Compound; Symmetry; Theory; Remark; net magnetisation [μB per formula unit]
scheelite-type AgIO4; -; r2SCAN+rVV10; -; 0.00
CuC2O4·3H2O; Pcca; r2SCAN+rVV10; -; 0.00
Mg5Co; P63/mmc; r2SCAN; -; 0.00
Pb2Fe2OS2F2; I4/mmm, tetragonal; BEEF-vdW; another spin order may be lower; 7.97
UMnC2; Pnma; r2SCAN+rVV10; -; 0.00
Sc5Ge3; P63/mcm, hexagonal; r2SCAN; -; 0.00
zircon-type DyVO4; -; PBEsol; other calculations of this phase find no net moment; 5.00
Gd3AlO; P-4m2; HSE12s; -; 0.00
La2SiO4; P21/c, monoclinic; r2SCAN; -; 0.00
Hf6VN7; R-3, rhombohedral; r2SCAN; -; 0.00
PbSnS2; Pmc21, orthorhombic; HSE06+D3; -; 0.00
Gd2MoO6; P212121; r2SCAN; the magnetic order is undecided; 0.00